First-principles data

At the r2SCAN level, tetragonal PrNiGe (praseodymium nickel germanide) [I41md] shows a transport spin polarization (negative if minority spins dominate) of 0.00 %, a smallest principal value of the plasma frequency tensor of 2.90 eV, a max. eigenvalue of the ωp tensor of 3.18 eV, a ρλ of 18.4 10⁻¹⁶ Ω m², a ρ × λ (best axis) of 16.9 10⁻¹⁶ Ω m² and a worst-axis ρλ product of 22.6 10⁻¹⁶ Ω m².
At the r2SCAN level, orthorhombic Sc-Zr compound Sc2Zr [Cmcm] shows a transport spin polarization (negative if minority spins dominate) of -35 %, a smallest principal value of the plasma frequency tensor of 2.08 eV, a max. eigenvalue of the ωp tensor of 3.53 eV, a ρλ of 16.4 10⁻¹⁶ Ω m², a ρ × λ (best axis) of 10.4 10⁻¹⁶ Ω m² and a worst-axis ρλ product of 29.3 10⁻¹⁶ Ω m².
According to r2SCAN, Nb2NiAs [P21/m] has a transport spin polarization (negative if minority spins dominate) of 0.00 %, a smallest principal value of the plasma frequency tensor of 2.60 eV, a max. eigenvalue of the ωp tensor of 3.70 eV, a ρλ of 16.6 10⁻¹⁶ Ω m², a ρ × λ (best axis) of 12.2 10⁻¹⁶ Ω m² and a worst-axis ρλ product of 24.3 10⁻¹⁶ Ω m².
According to r2SCAN, Ba6Bi6O17 [Immm] has a transport spin polarization (negative if minority spins dominate) of 0.00 %, a smallest principal value of the plasma frequency tensor of 1.20 eV, a max. eigenvalue of the ωp tensor of 2.35 eV, a ρλ of 74.9 10⁻¹⁶ Ω m², a ρ × λ (best axis) of 52.1 10⁻¹⁶ Ω m² and a worst-axis ρλ product of 123.7 10⁻¹⁶ Ω m².
According to r2SCAN+rVV10, tetragonal Ta-Au compound TaAu3 [I4/mmm] has a transport spin polarization (negative if minority spins dominate) of 0.00 %, a root-mean-square band velocity at EF of 6.09 10⁵ m/s, a smallest principal value of the plasma frequency tensor of 4.36 eV, a ρλ of 15.8 10⁻¹⁶ Ω m², a ρ × λ (best axis) of 15.5 10⁻¹⁶ Ω m² and a worst-axis ρλ product of 16.0 10⁻¹⁶ Ω m².